Crystal & Symmetry & Functional & Volume of the conventional unit cell (Z = 2) [Å³] \\
\hline
Co₂Pd₂Ni₃ & No. 8 & SevenNet-l3i5 (machine-learned potential) & 171.7 \\